{"compound": "C4Hf3V", "space_group": "Pm-3m", "method": "r²SCAN", "volume of the unit cell (8 atoms) [Å³]": 93.50, "volume per atom [Å³]": 11.69}
{"compound": "Cu3O8V2", "space_group": "P-1", "method": "r2SCAN+U", "volume of the unit cell (13 atoms) [Å³]": 137.8}
{"compound": "Al3AuCa3Ge2", "space_group": "P-62m", "method": "PET-OMat-S (machine-learned potential)", "volume of the unit cell [Å³]": 189.7, "number of atoms in the cell": 9, "volume per atom [Å³]": 21.08}
{"compound": "As3PSr6", "space_group": "Cm", "method": "HSE", "remark": "doubtful: it relaxed to a cell whose proportions differ from the given one's by over 8%", "volume of the unit cell [Å³]": 663.6, "number of formula units Z": 2}
{"compound": "AgFO4SZn", "space_group": "C2/c", "method": "r²SCAN", "volume of the unit cell (32 atoms) [Å³]": 386.5, "volume per atom [Å³]": 12.08}
{"compound": "orthorhombic GeS", "space_group": "Pnma", "method": "HSE06+D3", "volume of the unit cell (Z = 4) [Å³]": 169.6}
{"compound": "CsPbSe4V", "space_group": "P21/c", "method": "r2SCAN+rVV10", "volume of the unit cell [Å³]": 904.4, "number of atoms in the cell": 28}
{"compound": "NiPtSi2", "space_group": "Pm", "method": "PET-OMat-S (machine-learned potential)", "volume of the unit cell [Å³]": 159.3, "number of formula units Z": 3}
{"compound": "B20 CoSi", "space_group": "P213", "method": "GFN1-xTB (tight binding)", "volume of the unit cell (Z = 4) [Å³]": 91.88, "volume per atom [Å³]": 11.48}
{"compound": "CdPbSSe", "space_group": "R3m", "method": "PET-OMat-S (machine-learned potential)", "volume of the unit cell (hexagonal axes, 24 atoms) [Å³]": 782.6}
{"compound": "AlGaLu2O12W2", "space_group": "P-3", "method": "r²SCAN", "volume of the unit cell [Å³]": 201.1, "number of atoms in the cell": 18}
{"compound": "Ge3Pb2Si", "space_group": "Cm", "method": "r2SCAN+SOC", "volume of the unit cell [Å³]": 332.1, "number of formula units Z": 2}
{"compound": "LaSeCl", "space_group": "Pmmn", "method": "r2SCAN+D3(BJ)", "volume of the unit cell (Z = 2) [Å³]": 175.9, "volume per atom [Å³]": 29.32}
{"compound": "Al2MgS4", "space_group": "Fd-3m", "method": "RPBE", "volume of the unit cell [Å³]": 1108, "number of atoms in the cell": 56}
{"compound": "Bi2CoNiZr2", "space_group": "P-4m2", "method": "optB88-vdW", "volume of the unit cell [Å³]": 121.8, "number of atoms in the cell": 6, "volume per atom [Å³]": 20.29}
{"compound": "LaSc2Si4", "space_group": "Immm", "method": "r²SCAN", "volume of the unit cell [Å³]": 274.7, "number of formula units Z": 2}
{"compound": "As4Sn3", "space_group": "C2/m", "method": "r2SCAN+rVV10", "volume of the unit cell (14 atoms) [Å³]": 357.4, "volume per atom [Å³]": 25.53}
{"compound": "AlNb2TaV2", "space_group": "C2/m", "method": "r²SCAN", "volume of the unit cell [Å³]": 194.0, "number of atoms in the cell": 12, "volume per atom [Å³]": 16.17}
{"compound": "SnP", "space_group": "Cmc21", "method": "rev-vdW-DF2", "volume of the unit cell (48 atoms) [Å³]": 1267}
{"compound": "Ga2Pt2ScSr", "space_group": "P-3m1", "method": "vdW-DF2", "volume of the unit cell [Å³]": 135.2, "number of formula units Z": 1}
{"compound": "Li2ZnGeSe4", "space_group": "Pmn21", "method": "GGA-PBEsol", "volume of the unit cell (16 atoms) [Å³]": 366.7, "volume per atom [Å³]": 22.92}
{"compound": "HfO12Si3Zr2", "space_group": "P2", "method": "r²SCAN", "volume of the unit cell [Å³]": 279.3, "number of formula units Z": 1, "volume per atom [Å³]": 15.52}
{"compound": "perovskite CaH3Rb", "method": "r2SCAN+rVV10", "volume of the unit cell (5 atoms) [Å³]": 90.65, "volume per atom [Å³]": 18.13}
{"compound": "BiMg4", "space_group": "P-3m1", "method": "GGA-PBEsol", "volume of the unit cell (Z = 1) [Å³]": 122.7, "volume per atom [Å³]": 24.53}
{"compound": "SiSn", "space_group": "Pnnm", "method": "MACE-MPA-0 (machine-learned potential)", "volume of the unit cell [Å³]": 218.3, "number of formula units Z": 4}
{"compound": "SiGe", "space_group": "I-4m2", "method": "GFN1-xTB (tight binding)", "volume of the unit cell (4 atoms) [Å³]": 71.50, "volume per atom [Å³]": 17.88}
{"compound": "Au4BiCa4Sb3", "space_group": "P-43m", "method": "SevenNet-0 (machine-learned potential)", "volume of the unit cell (12 atoms) [Å³]": 325.4, "volume per atom [Å³]": 27.12}
{"compound": "Li2Nb2SSe3", "space_group": "P3m1", "method": "GGA-PBEsol", "volume of the unit cell [Å³]": 136.5, "number of atoms in the cell": 8}
{"compound": "AsCa2GeN2", "space_group": "P4mm", "method": "r²SCAN", "volume of the unit cell [Å³]": 96.06, "number of atoms in the cell": 6}
{"compound": "GaInNb4", "space_group": "C2/m", "method": "MACE-MPA-0 (machine-learned potential)", "volume of the unit cell [Å³]": 220.0, "number of formula units Z": 2}
{"compound": "Ta5Ge3C", "space_group": "P63/mcm", "method": "r²SCAN", "volume of the unit cell [Å³]": 271.6, "number of formula units Z": 2}
{"compound": "FeH4Mg2", "space_group": "Cmcm", "method": "r²SCAN", "volume of the unit cell (Z = 4) [Å³]": 251.4}